Task: estimate the r²SCAN result for Ag3Ga2Sn2 (P-1).
Answer: mean net atomic charge of Ag from Bader analysis -0.21 e, mean net atomic charge of Ga from Bader analysis 0.10 e and mean net atomic charge of Sn from Bader analysis 0.21 e

Q: What does r²SCAN give for orthorhombic MnGeOS (Pbca, No. 61)?
A: The mean net atomic charge of Mn from Bader analysis is 1.22 e, the mean net atomic charge of Ge from Bader analysis is 1.16 e, the mean net atomic charge of O from Bader analysis is -1.29 e and the mean net atomic charge of S from Bader analysis is -1.10 e.

Q: What does r²SCAN+U give for trigonal CoTiTeO6 (P-31c, No. 163)?
A: The mean net atomic charge of Co from Bader analysis is 1.51 e, the mean net atomic charge of Ti from Bader analysis is 2.39 e, the mean net atomic charge of Te from Bader analysis is 3.43 e and the mean net atomic charge of O from Bader analysis is -1.22 e.

Q: What does r²SCAN give for triclinic Y3Fe2Al4 (P-1, No. 2)?
A: The mean net atomic charge of Y from Bader analysis is 1.43 e, the mean net atomic charge of Fe from Bader analysis is -1.04 e and the mean net atomic charge of Al from Bader analysis is -0.55 e.

Task: estimate the r²SCAN result for tetragonal V8Sn (I4/mmm, No. 139).
Answer: mean net atomic charge of V from Bader analysis 0.12 e and mean net atomic charge of Sn from Bader analysis -0.96 e

Q: What does r²SCAN+rVV10 give for rhombohedral Rb3Na3CdI8 (R-3m, No. 166)?
A: The mean net atomic charge of Rb from Bader analysis is 0.82 e, the mean net atomic charge of Na from Bader analysis is 0.87 e, the mean net atomic charge of Cd from Bader analysis is 0.93 e and the mean net atomic charge of I from Bader analysis is -0.75 e.

Task: estimate the r²SCAN result for monoclinic Pd8ZnBi2 (C2/m, No. 12).
Answer: mean net atomic charge of Pd from Bader analysis -0.22 e, mean net atomic charge of Zn from Bader analysis 0.54 e and mean net atomic charge of Bi from Bader analysis 0.60 e

Q: What does r²SCAN give for orthorhombic Ca2Ir3In5 (Cmc21, No. 36)?
A: The mean net atomic charge of Ca from Bader analysis is 1.39 e, the mean net atomic charge of Ir from Bader analysis is -1.52 e and the mean net atomic charge of In from Bader analysis is 0.36 e.